[r2SCAN+rVV10] KLi₂(OH)₃ [Ama2]: D_calc = 2.09 g/cm3, energy above the convex hull of competing phases = 7 meV/atom, energy of cohesion = 3.82 eV/atom